Calculated properties

Task: estimate the r2SCAN+rVV10 result for TlAgGeBr4 (P21/m).
Answer: Ge NQCC (absolute value) 36.2 MHz and highest-frequency Ge NQR line 5.97 MHz

Q: What does r2SCAN meta-GGA give for Ca₄Al₆O₁₂(SO₄) (I4̄, #82)?
A: The bulk modulus divided by modulus of rigidity is 2.22, the P-wave velocity V_P is 6.91 km s⁻¹, the transverse elastic wave velocity v_t is 3.66 km s⁻¹, the average sound speed v_avg is 4.10 km s⁻¹, the Debye temperature T_D is 498 K and the κ_L,min is 1.3 W/m·K.